Within r²SCAN, Ni3Rh4Si (space group I4/mmm) is found to have a principal EFG component Vzz at the Rh site of -0.69 ×10²¹ V/m², a ηQ(Rh) of 0.43, a principal EFG component Vzz at the Si site of -0.10 ×10²¹ V/m² and a ηQ(Si) of 0.00.